Simulation summary

When NaCu4F8 [C2/m, monoclinic] is calculated with r²SCAN+U, the ω_p is 0.41 eV, the v_F,rms is 0.26 ×10⁵ m/s, the figure of merit ρ_0λ is 93.8 ×10⁻¹⁶ Ω m², the min. plasma freq. is 0.13 eV, the maximum plasma energy ħω_p is 0.62 eV and the resistivity × MFP along the best axis is 49.2 ×10⁻¹⁶ Ω m².
We ran r²SCAN+rVV10 on monoclinic Co2Al9(001)/cubic TiC(100) and found that its ideal work of separation (W_sep) is 2.78 J m-2, its shortest distance across the interface is 2.00 angstrom and its Φ(Co2Al9) − Φ(TiC) is -0.485 eV.
When CrB-type YbSi [Cmcm] is calculated with r²SCAN, the PDOS(E_F) of ytterbium 5d orbitals per eV per atom of Yb is 0.59, the PDOS(E_F) of ytterbium 4f orbitals per eV per atom of Yb is 1.13 and the PDOS(E_F) of silicon 3p orbitals per eV per atom of Si is 0.20.
When C5H5BBrNO2 [P2_1/c, monoclinic] is calculated with HSE06, the calculated E_gap is 4.5 eV.